First-principles data

BaAl₂Sb₂O₇ (R32, No. 155), 600 K by r2SCAN -> cutoff frequency for 50% of the phonon heat transport 45 cm^-1, cutoff frequency for 90% of the phonon heat transport 182 cm^-1
barium rhodium gallium arsenide (BaRh₂GaAs) (I4mm, No. 107), biaxially strained by -0.5% in the (100) plane by PBEsol+DMFT -> max. long-lived d moment (PM state) 0.032 μB, highest instantaneous on-site magnetic moment of the d electrons 1.172 μB, mass enhancement m*/m 1.067
crystalline Zr₃AlN₄/a-HfSiO₄ gate stack, with 4.5 interfacial O atoms per nm² by r2SCAN with HSE06 band edges (remark: a learned potential made the glass; doubtful) -> φ_Bp 4.593 eV
film of cubic C (110) on rhombohedral GeTe (112̄0) by r2SCAN+rVV10 -> d_min (film–substrate) 2.01 Å
Ca₂PbSi₃O₉ (P1̄, No. 2) by r2SCAN -> magnetization M 0.00 Bohr magnetons per atom
BaMgBO3F (P-6) by MS1 -> volume per atom 13.6 A^3/atom
Mg3AuIn (C2/m) by r2SCAN -> ε_2^inter(3 eV) 8.7, ε_2^inter(5 eV) 2.1
Zr-Fe compound Zr₆Fe₇ (R3̄m, No. 166), (101̄1) slab, 12.7 Å thick film by PBEsol -> mean nearest-neighbour (NN) spacing 2.559 Å, separation of the film's two opposite outermost atomic planes 11.98 Å, min. internuclear distance 2.302 Å